Calculated properties

crystal	symmetry	functional	remark	result
cubic Co1 Mn1 Pb1 Zr1	F-43m	TM	not the ground state; doubtful: the cells may be in different spin or electronic states, so their differences needn't come from the stated change	total spin moment 4.23 μB per formula unit
triclinic CH4O7P2Pu	P-1	r2SCAN+rVV10	-	net moment per formula unit 4.00 μB